| Compound | Symmetry | System | Theory | Remark | Result |
|---|---|---|---|---|---|
| Ag2BeSiTe4 | I-4 | electrons | r2SCAN+SOC | - | highest power factor over relaxation time (300 K) 5.2 ×10¹⁰ W/(m K² s); highest power factor over relaxation time (600 K) 16 ×10¹⁰ W/(m K² s); highest power factor over relaxation time (900 K) 27 ×10¹⁰ W/(m K² s) |
| Li₂Mn₃AlO₈ | C2/m, monoclinic | - | r2SCAN+U shifted to the HSE06 gap | - | calculated onset above band gap 0.40 eV; onset of direct absorption at 10 per μm 4.34 eV; direct absorption at 589 nm 0.00 per μm; efficiency of an ideal solar cell 0.5 μm thick by direct absorption 7.1 % |
| TlUTe₂Cl | P2₁/m, monoclinic | - | r2SCAN+rVV10 | - | formation energy -1.07 eV per atom |
| C₁₅H₁₁ClO₄ | P2₁, monoclinic | - | r2SCAN+rVV10 | - | mean electron effective mass 6.90 electron masses |
| Ag2FeF6 | C2/m | - | r2SCAN+U | - | magnetisation 0.38 T; spin polarisation at Fermi level 100 % |
| Ca3Al2Si2Te2 | R-3m | - | HSE06 | - | formation energy -0.97 eV per atom |
| ZrFeZn | Imma | - | r2SCAN | - | resistivity times mean free path along worst axis 14.9 ×10⁻¹⁶ Ω m²; spin polarisation of current 34 % |
| BaLa₂WO₇ | P2₁/c, monoclinic | - | HSE06 | - | calculated band gap 4.44 eV |
| Ni₆As | P4/mmm, tetragonal | - | r2SCAN | - | states at the Fermi level 1.24 per eV per atom |
| C20H28MnNa2O26 | C2/m | - | r2SCAN+U+rVV10 | - | elastic constant (C44) 10.5 GPa; elastic constant (C55) 9.0 GPa; elastic constant (C66) 1.8 GPa; elastic constant (C15) -2.9 GPa; elastic constant (C25) -8.7 GPa; elastic constant (C35) 8.4 GPa |
| C₉H₁₃Cl₂CuN₃ | P1̄, triclinic | - | r2SCAN+rVV10 | - | energy above hull 187 meV/atom; cohesive energy 4.51 eV/atom; density 1.78 g/cm³ |
| SiAsTe₃ | R3̄, rhombohedral | at 300 K | r2SCAN+rVV10 | - | frequency below which heat is carried in 100 nm grains (50%) 31 cm-1; frequency below which heat is carried in 100 nm grains (90%) 71 cm-1 |
| GaGeS | C2/m, monoclinic | - | r2SCAN0 | doubtful | calculated band gap 1.46 eV |
| EuGdMg₂ | P4/mmm, tetragonal | - | r2SCAN | - | states at the Fermi level 0.92 per eV per atom |
| monolayer MoSSe (S side down) supported on Mg(0001) | - | - | r2SCAN+rVV10 | - | unrelaxed work of separation 0.708 J/m²; spacing 2.611 Å; work function of the contact 3.815 eV |
| SrIn₂Se₄ | Fddd, orthorhombic | - | r2SCAN+SOC | - | r2SCAN gap with the coupling 2.08 eV |